Computed values

Q: What does MACE-MPA-0 (machine-learned potential) give for strontium carbide-I?
A: The unit cell volume (6 atoms) is 113.5 Å³.

Q: What does r2SCAN+rVV10 give for Ba2SrCaBi2 (P-4m2)?
A: The unit cell volume (6 atoms) is 242.3 Å³.